Simulation summary

Calculations on BeZn3S4 (P-4m2) with DFT (LDA) yield an electron band mass of 0.21 m_e.
Calculations on Y2Ni7 (R-3m) with DFT-r2SCAN yield an elastic tensor component C11 of 235 GPa, an elastic tensor component C12 of 118 GPa, an elastic tensor component C13 of 95.6 GPa, an elastic tensor component C33 of 264 GPa, an elastic tensor component C44 of 63.1 GPa and an elastic tensor component C14 of 8.1 GPa.
With r²SCAN with HSE06 band edges, we obtain for a V(N) center in β-Al2Ca3N4 (8f (0.16, 0.07, 0.58)) (remark: further charges may be stable) a zero-phonon line for electron capture in charge state +2 of 2.60 eV, a relaxation energy for electron capture in charge state +2 of 0.79 eV, a mean phonon energy of the q → q − 1 electron-capture transition with q = +2 of 55 meV, a Huang–Rhys factor (lower bound) for electron capture in the +2 charge state of 14.4, a classical electron capture barrier for charge state +2 of 1.05 eV and a vertical emission energy for radiative electron capture by the +2 state of 1.81 eV.
With DFT-r2SCAN, we obtain for Re2Ti2SrBa3O12 (Pn-3m) a shear modulus of elasticity of 109 GPa and an E of 273 GPa.
With DFT-r2SCAN, we obtain for InHgNa (P-6m2) a magnetic moment of 0.00 μ_B/atom.
With r²SCAN+rVV10 shifted to the HSE06 gap, we obtain for AlAg2SbSe4 (P1) a refractive index n for 589 nm light polarised at 23° to the c axis of 3.36, a principal refractive index at 589 nm (26° from a) of 3.39 and an index of refraction at 589 nm along a principal axis tilted 41° from b of 4.26.
With MACE-MPA-0+D3(BJ) (machine-learned potential), we obtain for ferruccite (sodium tetrafluoroborate) (ε_[001] = +2.4%, uniaxial) a ΔE vs. the undeformed cell of 1.077 meV per atom and an axial stress under uniaxial loading (tensile positive) of 1.109 GPa.
With DFT-r2SCAN, we obtain for MoTiGe2Si2 (C2) an EPC constant λ of 0.407 and a 300 K electron mean free path of 5.379 nm.
Calculations on LaV2Fe9 (R-3m) with DFT-r2SCAN yield a closest Fe–Fe contact distance of 2.36 angstrom, a shortest V–Fe bond length of 2.77 angstrom and a shortest La–Fe bond length of 2.88 angstrom.
With r²SCAN with HSE06 band edges, we obtain for Zr on Lu's site in RbLuO2 (R-3m) (remark: further charges may be stable) an E_ZPL (hole capture, initial charge 0) of 4.38 eV, a relaxation energy E_rel (hole capture, initial charge 0) of 0.96 eV, an avg. phonon energy (h⁺ capture at q = 0) of 59 meV, a lower bound on the Huang–Rhys factor S for hole capture in charge state 0 of 16.3, a classical energy barrier for hole capture by multiphonon emission at charge 0 of 3.04 eV and an E_em (radiative h⁺ capture, initial charge 0) of 3.42 eV.
Calculations on GaHf2P (P6_3/mmc) with DFT-PBEsol yield a single-crystal elastic constant C33 of 194.0 GPa, a single-crystal elastic constant C44 of 108.6 GPa, a Poisson's ratio (Hill) of 0.278, a polycrystalline longitudinal sound velocity of 4.583 km/s, a transverse wave speed c_T in a polycrystalline solid of 2.541 km/s and a Debye temperature from elastic wave velocities of 318.3 K.
With DFT-PBEsol, we obtain for Na2SnH6 (Fm-3m) (remark: without LO-TO splitting) a top zone-centre optical mode of 1505 cm^-1.